Crystal; Space group; Functional; Cell volume V [Å³]; Number of formula units Z
RbMgAgTe2; I-4m2; PBEsol+D3(BJ); 289.6; 2